Computed values

## Hg5GaP2O (P-1)
r2SCAN+rVV10 results
conventional cell volume (72 atoms): 1679 Å³
volume per atom: 23.32 Å³

## KSrPSe4 (P2_1/m)
r2SCAN+rVV10 results
cell volume (14 atoms): 408.0 Å³
volume per atom: 29.14 Å³

## Sr3Co2O5Cl2 (Immm)
r2SCAN+U+rVV10 results
unit-cell volume: 361.0 Å³
number of formula units Z: 2

## SrCaTi2O6 (P4/mmm)
GGA-PBE results
unit cell volume (10 atoms): 119.6 Å³

## CaBiO2Br (P21/m)
vdW-DF3-opt2 results
cell volume V (Z = 2): 208.7 Å³
volume per atom: 20.87 Å³

## ThCo2H6 (P6/mmm)
GGA-PBEsol results
unit cell volume: 68.76 Å³
number of formula units Z: 1
volume per atom: 7.640 Å³

## EuAg7ZnIn7Te12Se4 (P1)
r2SCAN+rVV10 results
cell volume (Z = 1): 1013 Å³

## Ge4SiO4Se6 (I-4)
r2SCAN meta-GGA results
conventional cell volume (30 atoms): 862.2 Å³

## VMoSi2C4 (P3m1)
r2SCAN meta-GGA results
cell volume V: 89.09 Å³
number of atoms in the cell: 8

## TiAu5 (Cmmm)
HISS results
volume of the conventional unit cell: 208.5 Å³
number of formula units Z: 2
volume per atom: 17.38 Å³

## Li7ONTe (Imma)
r2SCAN meta-GGA results
unit cell volume (Z = 4): 496.4 Å³

## K4CaU3O12 (Im-3m)
r2SCAN meta-GGA results
conventional cell volume (Z = 2): 636.4 Å³
volume per atom: 15.91 Å³